First-principles data

Crystal & Symmetry & Theory & Remark & Result \\
\hline
Ag$_{2}$BaSe$_{4}$Si & I$\bar{4}$2m & r2SCAN and r2SCAN+rVV10 & signs depend on the cell's orientation & ions' part of the Pockels coefficient (r41) 1.13 pm/V; ions' part of the Pockels coefficient (r63) 0.94 pm/V \\
CuGaGeS$_{4}$ & I$\bar{4}$ & r²SCAN & signs depend on the cell's orientation & ions' part of the Pockels coefficient (r41) -0.73 pm/V; ions' part of the Pockels coefficient (r63) -0.81 pm/V; ions' part of the Pockels coefficient (r13) 0.01 pm/V; ions' part of the Pockels coefficient (r51) 0.19 pm/V \\
hafnium oxide (HfO$_{2}$) & Pca2$_{1}$ & r²SCAN & signs depend on the cell's orientation & ions' part of the Pockels coefficient (r13) 5.72 pm/V; ions' part of the Pockels coefficient (r33) -4.99 pm/V; ions' part of the Pockels coefficient (r23) 1.84 pm/V; ions' part of the Pockels coefficient (r51) 1.05 pm/V; ions' part of the Pockels coefficient (r42) 0.71 pm/V \\
gallosilicate sodalite ClGa$_{3}$Na$_{4}$O$_{12}$Si$_{3}$ & - & r²SCAN & signs depend on the cell's orientation & ions' part of the Pockels coefficient (r41) -0.19 pm/V \\
CdSnTe$_{4}$Tl$_{2}$ & I$\bar{4}$2m & r2SCAN and r2SCAN+rVV10 & signs depend on the cell's orientation & ions' part of the Pockels coefficient (r41) 2.39 pm/V; ions' part of the Pockels coefficient (r63) -0.23 pm/V \\
Cd3BeS4 & I-42m & r²SCAN & signs depend on the cell's orientation & ions' part of the Pockels coefficient (r41) 0.87 pm/V; ions' part of the Pockels coefficient (r63) 0.86 pm/V \\
NiO$_{6}$SrTe & P312 & r2SCAN and r2SCAN+U & signs depend on the cell's orientation & ions' part of the Pockels coefficient (r22) 0.88 pm/V; ions' part of the Pockels coefficient (r41) -0.28 pm/V \\
AsGa$_{3}$SeTe$_{2}$ & Cm & r2SCAN and r2SCAN+rVV10 & signs depend on the cell's orientation & ions' part of the Pockels coefficient (r42) 0.03 pm/V; ions' part of the Pockels coefficient (r23) -0.03 pm/V; ions' part of the Pockels coefficient (r31) 0.05 pm/V; ions' part of the Pockels coefficient (r53) -0.28 pm/V; ions' part of the Pockels coefficient (r21) 0.51 pm/V; ions' part of the Pockels coefficient (r62) 0.06 pm/V \\
ScAl3N4 & Cm & r²SCAN & signs depend on the cell's orientation & ions' part of the Pockels coefficient (r23) -0.61 pm/V; ions' part of the Pockels coefficient (r42) -0.47 pm/V; ions' part of the Pockels coefficient (r53) -0.52 pm/V; ions' part of the Pockels coefficient (r31) -0.42 pm/V; ions' part of the Pockels coefficient (r11) -0.61 pm/V; ions' part of the Pockels coefficient (r33) 0.55 pm/V \\
BiMgO3 & R3 & r²SCAN & signs depend on the cell's orientation & ions' part of the Pockels coefficient (r33) -3.00 pm/V; ions' part of the Pockels coefficient (r51) 2.77 pm/V; ions' part of the Pockels coefficient (r41) -3.83 pm/V; ions' part of the Pockels coefficient (r11) -1.91 pm/V; ions' part of the Pockels coefficient (r13) 1.21 pm/V; ions' part of the Pockels coefficient (r22) -1.07 pm/V \\
tetragonal lutetium pyrogermanate & - & r²SCAN & signs depend on the cell's orientation & ions' part of the Pockels coefficient (r41) 0.08 pm/V \\
RhSbTh & F$\bar{4}$3m & r2SCAN and r2SCAN+rVV10 & signs depend on the cell's orientation & ions' part of the Pockels coefficient (r41) -2.18 pm/V \\